NbNi4 [I4/m] / DFT-HSE06 / frequency of the lowest Γ-point optical mode (negative values denote imaginary frequencies): 177.1 1/cm
trigonal Be1 Te3 Zn2 [No. 156], at p = 1 GPa / DFT-r2SCAN / frequency of the lowest Γ-point optical mode (negative values denote imaginary frequencies): 41.02 1/cm
rhombohedral Ba2 La1 O6 Ta1 [No. 148] / MACE-MPA-0 (machine-learned potential) (remark: doubtful: the cell's symmetry or starting geometry may have kept it from a lower structure) / frequency of the lowest Γ-point optical mode (negative values denote imaginary frequencies): 26.88 1/cm
ScMnPb [P4/nmm] / DFT (LDA) / frequency of the lowest Γ-point optical mode (negative values denote imaginary frequencies): 57.06 1/cm